Crystal, Symmetry, Theory, Result
tetragonal TiPd3, "I4/mmm, tetragonal", r2SCAN meta-GGA, volume of the conventional unit cell 118.7 Å³; number of atoms in the cell 8
monoclinic Ga2MoO5, "P2/c, monoclinic", r2SCAN meta-GGA, volume of the conventional unit cell 337.6 Å³; number of formula units Z 4